Calculated properties

Crystal; Symmetry; System; Functional; Remark; Result
BaCuSF; P4/nmm; O on F's site, in the growth that favours it most; r2SCAN with HSE06 band edges; -; E_form (EF at midgap) 0.37 eV
Nb2Ti6C7; P4_332, cubic; -; DFT-r2SCAN; -; average volume per atom 11.2 Å³/atom
Ga6Zn12Au; R-3, rhombohedral; -; DFT-r2SCAN; -; computed electronic band gap 0.00 eV
Zn3MgO4; Pmn2_1, orthorhombic; Li(Zn), on the 4b lattice site at 0.25, 0.33, 0.5; r2SCAN with HSE06 band edges; further charges may be stable; photoluminescence linewidth at room temperature for recombination of a conduction-band electron with the defect in charge state 0 0.51 eV
K2CeAcO4; P2/m; -; r2SCAN+U; -; "me* (DOS) 0.65 m₀; effective density of states at the conduction band edge at room temperature 1.3e+19 cm⁻³; CB1–CB2 separation within the CBM spin channel 0.03 eV; effective hole mass for density of states calculations 30 m₀; valence band effective density of states Nv at room temperature 4.2e+21 cm⁻³; ΔE to next VB (same spin) 2.51 eV"
InPt2Sc2; P4/mbm, tetragonal; (100) surface plane, terminated by Pt over Sc; DFT-r2SCAN; -; work function Φ 4.01 eV
Ga6Mn2Hf3; Pmmn, orthorhombic; (011) surface plane; DFT-r2SCAN; on the Mn side of (011), next to Mn; "r2SCAN NH3* dissociation barrier 1.00 eV; r2SCAN final-state (FS) energy of NH3 split into neighbouring adsorbates -2.02 eV; NH3 dissociation TS energy (r2SCAN) -0.352 eV"
Sr2B5O9Cl; Pnn2, orthorhombic; -; DFT-r2SCAN; -; "convex hull distance ΔE_hull 0.0 meV atom⁻¹; crystal binding energy relative to isolated atoms 6.49 eV/atom; calculated density 3.23 g/cm3"
Hf3PtCu2Zn3; P-62m; -; DFT-r2SCAN; -; "L* (CIELAB colour) 82; CIE 1976 a* coordinate -6; b* (CIELAB color) 6; C*ab 8"
CrNaFr2Cl6; Fm-3m, cubic; -; r2SCAN+U+rVV10; -; ΔE to next VB (same spin) 0.00 eV
Te replacing Ge or Si at the interface between Si0.75Ge0.25 and the Si(110) substrate; -; 1.19·10¹⁴ at./cm²; DFT-HSE06; the alloy is an ordered stand-in; "E(Si site, interior of Si) − E(main interface site) 0.06 eV; total energy with the impurity replacing Si in the first atomic layer of Si minus that with it at the main interface site 0.05 eV; total energy with the impurity replacing Ge in the first atomic layer of Si0.75Ge0.25 minus that with it at the main interface site 0.00 eV; site energy when replacing germanium in the interior of Si0.75Ge0.25, with the main interface site taken as zero -0.01 eV"
SnCdTlKTe4; I222, orthorhombic; -; optB88-vdW; doubtful: it includes the strain energy of another functional's geometry; formation energy -0.50 eV/atom